Simulation summary

Calculations on SrSi(BO3)2 (R-3) with r²SCAN yield a unit-cell volume (hexagonal axes, Z = 3) of 305.4 Å³.
With vdW-DF2, we obtain for Li2Pt3B (P4332) a conventional cell volume of 345.6 Å³ and a number of atoms in the cell of 24.
With r²SCAN, we obtain for SnWO4 (P213) a cell volume (24 atoms) of 399.6 Å³ and a volume per atom of 16.65 Å³.
Calculations on GaNbVO6 (P42nm) with r²SCAN+U yield a cell volume V (Z = 2) of 188.6 Å³ and a volume per atom of 10.48 Å³.